First-principles data

## Au4Sn (No. 12)
r²SCAN results
stiffness coefficient c46: -6.4 GPa

## C2H10F7N2Ta (No. 15)
r2SCAN+rVV10 results
stiffness coefficient c44: 6.7 GPa
stiffness coefficient c55: 20.1 GPa
stiffness coefficient c66: 5.1 GPa
stiffness coefficient c15: -3.9 GPa
stiffness coefficient c25: 13.0 GPa
stiffness coefficient c35: 10.3 GPa

## YAu3 (No. 59)
r²SCAN results
stiffness coefficient c11: 164 GPa
stiffness coefficient c12: 80.4 GPa
stiffness coefficient c13: 92.6 GPa
stiffness coefficient c22: 127 GPa
stiffness coefficient c23: 104 GPa
stiffness coefficient c33: 184 GPa

## C22H42 (No. 2)
r2SCAN+rVV10 results
stiffness coefficient c45: 3.4 GPa
stiffness coefficient c46: 2.9 GPa
stiffness coefficient c56: 1.1 GPa

## CH10AlFN2O6P2 (No. 63)
r2SCAN+rVV10 results
stiffness coefficient c11: 105 GPa
stiffness coefficient c12: 35.6 GPa
stiffness coefficient c13: 38.0 GPa
stiffness coefficient c22: 30.1 GPa
stiffness coefficient c23: 17.6 GPa
stiffness coefficient c33: 114 GPa

## Sb2O(SO4)(TeO3) (P-1)
r²SCAN results
stiffness coefficient c11: 58.2 GPa
stiffness coefficient c12: 30.6 GPa
stiffness coefficient c13: 28.2 GPa
stiffness coefficient c22: 44.6 GPa
stiffness coefficient c23: 29.5 GPa
stiffness coefficient c33: 88.9 GPa

## Y3AlO (Cmcm)
r²SCAN results
stiffness coefficient c44: 61.2 GPa
stiffness coefficient c55: 59.5 GPa
stiffness coefficient c66: 65.3 GPa

## C30H22Co2N4O10 (No. 2)
r2SCAN+rVV10 results
stiffness coefficient c24: 10.5 GPa
stiffness coefficient c25: 1.9 GPa
stiffness coefficient c26: 4.7 GPa
stiffness coefficient c34: 9.3 GPa
stiffness coefficient c35: -3.3 GPa
stiffness coefficient c36: 3.2 GPa

## Sc4SnC2Se (No. 187)
r²SCAN results
stiffness coefficient c11: 218 GPa
stiffness coefficient c12: 63.4 GPa
stiffness coefficient c13: 48.9 GPa
stiffness coefficient c33: 219 GPa
stiffness coefficient c44: 69.7 GPa

## ordered HfFeIrGa0.5Al0.5 (No. 115)
r²SCAN results
stiffness coefficient c11: 381 GPa
stiffness coefficient c12: 124 GPa
stiffness coefficient c13: 143 GPa
stiffness coefficient c33: 362 GPa
stiffness coefficient c44: 128 GPa
stiffness coefficient c66: 110 GPa

## TiNiPdIn (No. 216)
r²SCAN results
stiffness coefficient c11: 179 GPa
stiffness coefficient c12: 149 GPa
stiffness coefficient c44: 61.6 GPa

## CuAu2InO6 (No. 15)
r2SCAN+rVV10 results
stiffness coefficient c11: 285 GPa
stiffness coefficient c12: 73.2 GPa
stiffness coefficient c13: 77.1 GPa
stiffness coefficient c22: 195 GPa
stiffness coefficient c23: 92.9 GPa
stiffness coefficient c33: 69.8 GPa